First-principles data

a-Al₀.₅₁Mg₀.₂₉Y₀.₂O₀.₉₃₆N₀.₂₈ by r2SCAN+rVV10 (remark: a learned potential made the glass) => vibrational entropy S_vib at 300 K 1.89 k_B per atom, E_ZPE 80.4 meV/atom
a-(SiO₂)₀.₇₃₄(Al₂O₃)₀.₂₀₉(B₂O₃)₀.₀₅₇ by r2SCAN+rVV10 (remark: a learned potential made the glass) => vibrational entropy S_vib at 300 K 1.66 k_B per atom, E_ZPE 103 meV/atom
a-(La₂O₃)₀.₄₇₇(SiO₂)₀.₃₄₄(Al₂O₃)₀.₀₈₆(ZrO₂)₀.₀₉₄ by r2SCAN+rVV10 (remark: a learned potential made the glass) => vibrational entropy S_vib at 300 K 2.60 k_B per atom, E_ZPE 68.1 meV/atom
a-(Ta₂O₅)₀.₄₇₁(SiO₂)₀.₃₃₈(HfO₂)₀.₁₉₁ by r2SCAN+rVV10 (remark: a learned potential made the glass) => vibrational entropy S_vib at 300 K 2.30 k_B per atom, E_ZPE 78.2 meV/atom